Computed values

According to r2SCAN+rVV10, C8H18N10S2 (P-1) has a rigidity modulus of 5.7 GPa, a modulus of elasticity of 15.4 GPa, a Poisson ratio of 0.35, a mass per unit volume of 1.55 g cm⁻³, a B of 16.1 GPa and an AU of 1.5. According to r2SCAN+rVV10, Tl(0001) on LaGaO3(120) (orthorhombic perovskite structure) (remark: this method failed a lab check: a work of adhesion's change between two substrates) has an ideal work of separation (W_sep) of 0.56 J/m², a work of adhesion Wad (at most 2γ_metal) of 0.56 J/m² and a θc of 79 °. At the DFT (r2SCAN) level, D022 Ni3V (I4/mmm) (at 600 K) shows a cubic anharmonic force as a percentage of the harmonic force at classical thermal displacements of 20, a four-phonon scattering as a percentage of all scattering of heat-carrying phonons of 24 and a coherence contribution to lattice thermal conductivity in percent of 3. At the DFT (r2SCAN) level, LaYO2CN2 (P3m1) shows a static k value of 12.4. At the hybrid DFT (HSE06) level, Nd3LaO6 (R-3) (remark: 4f levels left out) shows a calculated band gap Eg of 5.01 eV. According to DFT (r2SCAN), Pd2YF8 (C2/m) has a K0 of 41 GPa. According to DFT (r2SCAN), Al2Ir2FeCrTi2 (P-4m2) has a density of states at the Fermi energy of 0.22 per eV per atom. At the DFT (r2SCAN) level, LuF3 (lutetium fluoride) (P-3m1) shows a cell length a of 3.867 Å, a lattice parameter c of 4.268 Å, a mass per unit volume of 6.969 g cm⁻³, an average nearest-neighbor distance of 2.207 Å and a mean Lu–neighbor distance (8 nearest neighbors) of 2.244 Å. Experimentally, LuF3 (orthorhombic, Pnma) has a density of 8.3 g/cm³ (298 K). According to DFT (r2SCAN), RuSrF6 (P-1) has a hull distance of 0.0 meV/atom, a cohesive energy of 4.54 eV/atom and a mass per unit volume of 4.89 g cm⁻³. At the r2SCAN+rVV10 shifted to the HSE06 gap level, KTl2GaI4 (P2/m) shows a n∞ of 2.28, an electronic contribution to the dielectric constant of 5.21, an index of refraction at 589 nm of 2.46, a long-wavelength refractive-index anisotropy of 0.020, a refractive-index anisotropy at 589 nm of 0.023 and a direct absorption edge (α = 1 μm⁻¹) of 2.74 eV. At the PBE0 level, MoWSTe3 (P3m1) shows a calculated width of the largest electronic gap close to EF of 1.071 eV and a calculated energy gap between occupied and unoccupied states of 1.071 eV. At the r2SCAN+rVV10 level, Hg2TeSe (P-4m2) shows a density of states at the Fermi energy of 0.007 per eV per atom.